galena (lead sulfide), starting from the Pmmn structure; PET-OMAD-S (machine-learned potential); formation energy -0.6 eV per atom [lab value: formation enthalpy -0.5203 eV/atom (298 K)]
GeP3 (R-3m); WC; formation energy -0.1 eV per atom
ZrFeRh2 (Fm-3m, cubic); r²SCAN; formation energy -0.5 eV per atom
Mo2AsP (P-6m2, hexagonal); LDA; formation energy -0.5 eV per atom
CaBiI (P4/nmm, tetragonal); r2SCAN+rVV10; formation energy -1.2 eV per atom
HfZrTi2N2 (Amm2, orthorhombic); GGA-PBE (remark: doubtful: it includes the strain energy of another functional's geometry); formation energy -1.4 eV per atom
Cu2Ge2SiAs4 (I-4m2); r²SCAN; formation energy 0.0 eV per atom
LiSiBO4 (C2221, orthorhombic); r²SCAN; formation energy -2.7 eV per atom
YH3 (P63); r²SCAN; formation energy -0.7 eV per atom [lab value: YH3 (P-3c1): formation enthalpy -64 kcal/mol (298.15 K)]
K3NaS2 (Ibam, orthorhombic); r²SCAN; formation energy -1.2 eV per atom
Lu2Ni2Ga (Immm); r²SCAN; formation energy -0.6 eV per atom
CsTlPo2 (I4/mcm); r2SCAN+rVV10; formation energy -0.6 eV per atom
Zr2Nb3 (I4/mmm); GGA-PBE; formation energy 0.1 eV per atom
Hf9Re4Sn (P63/mmc, hexagonal); r²SCAN; formation energy -0.3 eV per atom
Be(BF4)2 (beryllium tetrafluoroborate) (C2, monoclinic); r²SCAN; formation energy -3.1 eV per atom
MnCoSi (P-62m, hexagonal); r²SCAN; formation energy -0.4 eV per atom